Computed values

B3LYP run on InAlZnO4 (R3m), same cell size and shape as InGaZnO4 finished: calculated band gap = 3.77 eV
HSE06 run on CsKTl2Te2 (P-3m1) finished: calculated band gap = 1.75 eV